[r²SCAN] V₃CS₃ (#11): average net Bader charge per V atom = 1.50 e, average net Bader charge per C atom = -1.78 e, average net Bader charge per S atom = -0.91 e